Simulation summary

V4FeGe3 in I4/mcm / r2SCAN / ρλ figure of merit along the worst transport axis 73.4 ×10⁻¹⁶ Ω m² / current spin polarisation P -33 %
Ag2ScInO4 in P-3m1, at 600 K / r2SCAN / cutoff frequency for 50% of the phonon heat transport 81 cm⁻¹ / cutoff frequency for 90% of the phonon heat transport 240 cm⁻¹
TaNbPd3 in Cmcm / PBEsol / elastic-constant Debye temperature TD 335.0 K
Ag2HgSiTe4 in I-42m, nickel interstitial defect / r2SCAN, against HSE06's band edges / depth of the donor charge transition level from the CBM 0.34 eV
Mn2Pd9Sn in P4/mmm / r2SCAN / ΔHf -0.40 eV/atom
Zr5Ni in P4/mmm / r2SCAN / average net Bader charge per Zr atom 0.33 e / average net Bader charge per Ni atom -1.46 e
CaPbO3 in Pnma, (001) surface, ending in 2 O over O / r2SCAN / surface energy γ 1.14 J/m^2
IrS2 in Pnma, iridium monovacancy, Wyckoff 4c, x = 0.3, y = 0.25, z = 0.06 / HSE06 (remark: further charges may be stable) / charge-state transition level (−1/−2) referenced to the VBM 0.95 eV / charge-state transition level (−1/−2) under the CBM 0.18 eV
MgTaF6 in C2/m / r2SCAN / total magnetic moment per atom 0.12 μ_B/atom
C5H6O6U in P21/c / r2SCAN+rVV10 / average net Bader charge per U atom 3.10 e / average net Bader charge per H atom 0.06 e / average net Bader charge per C atom 0.67 e / average net Bader charge per O atom -1.13 e
Y2Cr3FeCo2C2 in Fmmm / PBEsol (remark: not the ground state) / mixing enthalpy with respect to P4/mmm YFe2CoC and P4/mmm YCr2CoC 2.323 meV atom⁻¹ / isotropic Poisson ratio (VRH) 0.294 / vL (polycrystal) 6.264 km s⁻¹ / vt (polycrystal) 3.385 km s⁻¹ / elastic-constant Debye temperature TD 487.9 K
FrKMnCl4 in P21/m / r2SCAN+U+rVV10 / max. atomic-sphere spin moment ms 4.27 Bohr magnetons
trigonal Ti6O (0001) grown on rhombohedral FeBO3 (0001) / r2SCAN+rVV10 (remark: this method failed a lab check: work of separation) / ideal work of separation 3.51 J/m^2
In5GaAs3Sb3 in P3m1, neutral indium monovacancy (site 4 of 5), 36-atom host supercell / PBEsol (remark: doubtful) / total magnetization of the cell 0.362 Bohr magnetons / largest local spin magnetic moment μ_spin 0.047 Bohr magnetons
Hf5Al3N in P6_3/mcm, neutral nitrogen monovacancy, N-rich limit / r2SCAN / formation enthalpy 3.59 eV
LaIrGeSi in Cmcm / r2SCAN (remark: metallic, and in good metals electrons carry most of the heat) / bulk-to-shear modulus ratio 2.52 / longitudinal elastic wave velocity (vl) 4.54 km s⁻¹ / transverse sound velocity 2.31 km s⁻¹ / average elastic wave velocity vm 2.59 km s⁻¹ / characteristic Debye temperature Θ 284 K / minimal lattice thermal conductivity (k_min) 0.69 W/m-K
L21 Co2FeIn / r2SCAN + SOC / orbital magnetic moment of cobalt with spins along the a axis 0.050 Bohr magnetons / orbital magnetic moment of iron with spins along the a axis 0.047 Bohr magnetons
In2ZrBr6 in P4/mnc / r2SCAN+rVV10 / electron effective mass for density of states calculations 2.5 m_0 / electron effective density of states (Nc) at 300 K 1e+20 per cm³ / energy difference between the first and second conduction bands 0.00 eV / mh* 1.1 m_0 / hole DOS effective mass 1.9 m_0 / VB effective density of states at 300 K 6.8e+19 per cm³
ahlfeldite (NiSeO3·2H2O) / r2SCAN+U / Vzz(Ni) -2.80 ×10²¹ V/m² / EFG asymmetry (Ni) 0.58 / Ni quadrupolar coupling constant CQ (absolute value) 11.0 MHz / highest-frequency Ni NQR line 5.79 MHz / Vzz(Se) -35.4 ×10²¹ V/m² / EFG asymmetry (Se) 0.09
InSbTe2 in P2_1/m, Mössbauer signal from 121Sb nuclei / r2SCAN+rVV10 / Sb isomer shift relative to InSb -5.06 mm/s / Sb quadrupole interaction eQV_zz -3.64 mm/s / Vzz(Sb) 8.30 ×10²¹ V/m² / EFG asymmetry (Sb) 0.06
Sc2ZrRh3 in Cmmm / r2SCAN / hyperbolic spectral bandwidth Δ(ħω) 0.00 eV / mean imaginary dielectric constant ε₂ due to interband transitions at wavelengths of 800 to 2500 nm 25
SrNbRuAs2 in I-4m2 / r2SCAN / G 20.0 GPa / modulus of elasticity in tension 55.7 GPa / lateral contraction ratio ν 0.39 / density 6.75 g/cm3 / B 84.3 GPa / universal elastic anisotropy index 1.1
Ba2Ca13Ti15Tc2O48 in P1 / HSE06 / calculated energy gap 2.14 eV
BaHgAsH in P4/nmm, (001) plane strained biaxially by -1.5%, remaining dimensions unchanged / PBEsol / mean distance to the closest neighbouring atom 2.693 Å / shortest H nearest-neighbour distance 2.585 Å / first-shell H bond distance (max.) 2.585 Å
Mg2AgAuIn2Te6 in P1 / evGW0@r2SCAN / calculated energy gap 0.89 eV
V2IrGa in Immm / r2SCAN / color coordinate L* 79 / CIELAB a* 1 / b* (CIELAB color) 1 / C*ab 1
SnFBr in P4/nmm / vdW-DF-C09 / cell volume per atom 21.2 Å³ per atom
C14H8O2 in P2_1/c / r2SCAN + SOC / valence-band spin splitting 0.00 meV / valence-band spin-splitting coefficient α 0.00 eV Å / spin splitting ΔCB 0.00 meV / spin-splitting coefficient αCB 0.00 eV Å
Cu2ZnPbSe4 in I-4 / r2SCAN / ΔHf -0.41 eV/atom
Sn2PtSe5S in Cm / rVV10 / ΔHf -0.37 eV/atom
AgPd7S8 in P2/m / r2SCAN / G 31 GPa / modulus of elasticity in tension 87 GPa
WRu3 in I4/mmm / HSE06 / calculated energy gap 0.00 eV